DFT results

* monoclinic RuRhFe2P4 (Pm): MACE-MPA-0 (machine-learned potential) lowest optical phonon at the zone centre (negative if imaginary) 89.45 cm⁻¹